Calculations on LaNi2GeSb (P4/nmm) with HSE06 yield a calculated SOC-corrected band gap of 0.00 eV. Calculations on Au4 Ga3 Sn1 (#25) with r2SCAN yield a calculated SOC-corrected band gap of 0.00 eV. With r2SCAN, we obtain for Nb4 Ta3 Zn1 (#123) a calculated SOC-corrected band gap of 0.00 eV. Calculations on Ge2 Ir1 Rh1 Y1 (#129) with r2SCAN yield a calculated SOC-corrected band gap of 0.00 eV. Calculations on Cu1 Na1 O8 Pu2 (#2) with r2SCAN yield a calculated SOC-corrected band gap of 0.00 eV. With r²SCAN+rVV10, we obtain for Hg1 O1 Pb1 (#129) a calculated SOC-corrected band gap of 0.00 eV. Calculations on Se8 Sn4 Sr1 (#166) with HSE06 yield a calculated SOC-corrected band gap of 0.00 eV.